Computed values

compound & functional & magnetocrystalline anisotropy coefficient [MJ/m³] & magnetic anisotropy energy (MAE) [meV per magnetic atom] \\
\hline
NiAs-type CrSb & r²SCAN + SOC & 1.42 & 0.37 \\